{"compound": "LiBa2As2 (lithium barium arsenide)", "space_group": "C2/m, no. 12", "method": "r2SCAN+rVV10", "hull distance [meV/atom]": 51, "cohesive energy (E_coh) [eV/atom]": 3.63, "density [g/cm^3]": 4.94}
{"compound": "Cs2Co3ScF12 (cesium cobalt scandium fluoride)", "space_group": "P-1, no. 2", "method": "r2SCAN+U", "hull distance [meV/atom]": 0.0, "density [g/cm^3]": 4.10}
{"compound": "Bi25MnO40 (bismuth manganese oxide)", "space_group": "C2, no. 5", "method": "r2SCAN+U", "hull distance [meV/atom]": 13, "density [g/cm^3]": 9.02, "ΔHf (incl. SOC) [eV/atom]": -1.216}
{"compound": "Cs2Te2O5", "space_group": "Pbca, no. 61", "method": "DFT-r2SCAN", "hull distance [meV/atom]": 0.0, "cohesive energy (E_coh) [eV/atom]": 3.69, "density [g/cm^3]": 5.03, "ΔHf (incl. SOC) [eV/atom]": -1.450}
{"compound": "Ba2HfF8 (barium hafnium fluoride)", "space_group": "Pnma, no. 62", "method": "DFT-r2SCAN", "hull distance [meV/atom]": 0.0, "cohesive energy (E_coh) [eV/atom]": 5.82, "density [g/cm^3]": 6.23, "ΔHf (incl. SOC) [eV/atom]": -4.230}
{"compound": "ordered Rb0.4K0.6Br", "space_group": "C2/m, no. 12", "method": "r2SCAN+rVV10", "hull distance [meV/atom]": 44, "cohesive energy (E_coh) [eV/atom]": 3.12, "density [g/cm^3]": 3.04}
{"compound": "Na2CaThF8 (sodium calcium thorium fluoride)", "space_group": "I-4m2, no. 119", "method": "DFT-r2SCAN", "hull distance [meV/atom]": 6, "cohesive energy (E_coh) [eV/atom]": 5.37, "density [g/cm^3]": 4.68, "ΔHf (incl. SOC) [eV/atom]": -3.933}
{"compound": "Ba2LuInS5 (barium lutetium indium sulfide)", "space_group": "Cmc21, no. 36", "method": "r2SCAN+rVV10", "hull distance [meV/atom]": 6, "cohesive energy (E_coh) [eV/atom]": 5.04, "density [g/cm^3]": 5.12}
{"compound": "KMn(SO4)2", "space_group": "P-1, no. 2", "method": "r2SCAN+U", "hull distance [meV/atom]": 0.0, "density [g/cm^3]": 2.90}
{"compound": "CaAg2F12 (calcium silver fluoride)", "space_group": "P-4m2, no. 115", "method": "r2SCAN+rVV10", "hull distance [meV/atom]": 55, "cohesive energy (E_coh) [eV/atom]": 2.76, "density [g/cm^3]": 3.57}
{"compound": "K3LaO3 (potassium lanthanum oxide)", "space_group": "Imma, no. 74", "method": "DFT-r2SCAN", "hull distance [meV/atom]": 48, "cohesive energy (E_coh) [eV/atom]": 4.23, "density [g/cm^3]": 3.26}
{"compound": "NaCeP2Se6", "space_group": "P21/c, no. 14", "method": "r2SCAN+rVV10", "hull distance [meV/atom]": 0.0, "cohesive energy (E_coh) [eV/atom]": 3.80, "density [g/cm^3]": 4.60}
{"compound": "Tl2PoBr6", "space_group": "P21/c, no. 14", "method": "r2SCAN+rVV10", "hull distance [meV/atom]": 0.0, "cohesive energy (E_coh) [eV/atom]": 2.55, "density [g/cm^3]": 6.03, "ΔHf (incl. SOC) [eV/atom]": -0.674}
{"compound": "NaHf2N3 (sodium hafnium nitride)", "space_group": "Cmcm, no. 63", "method": "DFT-r2SCAN", "hull distance [meV/atom]": 100, "cohesive energy (E_coh) [eV/atom]": 6.26, "density [g/cm^3]": 8.07, "ΔHf (incl. SOC) [eV/atom]": -1.562}
{"compound": "Ag2BAsS4", "space_group": "Pmn21, no. 31", "method": "DFT-r2SCAN", "hull distance [meV/atom]": 91, "cohesive energy (E_coh) [eV/atom]": 3.52, "density [g/cm^3]": 4.55}
{"compound": "RhTe6Cl3", "space_group": "R-3c, no. 167", "method": "r2SCAN+rVV10", "hull distance [meV/atom]": 0.0, "cohesive energy (E_coh) [eV/atom]": 2.97, "density [g/cm^3]": 5.58, "ΔHf (incl. SOC) [eV/atom]": -0.480}
{"compound": "BaIrO3", "space_group": "C2/c", "method": "DFT-r2SCAN", "hull distance [meV/atom]": 38, "cohesive energy (E_coh) [eV/atom]": 5.32, "density [g/cm^3]": 9.16, "ΔHf (incl. SOC) [eV/atom]": -1.819, "experiment": "density = 9.17 g/cm³ (6H, crystallographic density)"}
{"compound": "Sr(BF4)F", "space_group": "C2/c, no. 15", "method": "DFT-r2SCAN", "hull distance [meV/atom]": 99, "cohesive energy (E_coh) [eV/atom]": 5.31, "density [g/cm^3]": 2.53}
{"compound": "InUCl5 (indium uranium chloride)", "space_group": "C2/c, no. 15", "method": "r2SCAN+U", "hull distance [meV/atom]": 101, "density [g/cm^3]": 3.51}
{"compound": "Li2YbVF8", "space_group": "I-4", "method": "r2SCAN+U", "hull distance [meV/atom]": 49, "density [g/cm^3]": 5.10, "ΔHf (incl. SOC) [eV/atom]": -3.466}
{"compound": "Li3BiO3", "space_group": "P-1", "method": "DFT-r2SCAN", "hull distance [meV/atom]": 0.0, "cohesive energy (E_coh) [eV/atom]": 4.01, "density [g/cm^3]": 5.33, "ΔHf (incl. SOC) [eV/atom]": -1.741}
{"compound": "NaNpO2(CO3)", "space_group": "Pmn21, no. 31", "method": "r2SCAN+U", "hull distance [meV/atom]": 0.0, "density [g/cm^3]": 5.14}
{"compound": "MnFeS2 (manganese iron sulfide)", "space_group": "P-4m2, no. 115", "method": "r2SCAN+rVV10", "hull distance [meV/atom]": 111, "cohesive energy (E_coh) [eV/atom]": 4.34, "density [g/cm^3]": 3.83}
{"compound": "Tl2PaCl6 (thallium protactinium chloride)", "space_group": "P21/c, no. 14", "method": "r2SCAN+rVV10", "hull distance [meV/atom]": 0.0, "cohesive energy (E_coh) [eV/atom]": 4.01, "density [g/cm^3]": 5.20, "ΔHf (incl. SOC) [eV/atom]": -1.802}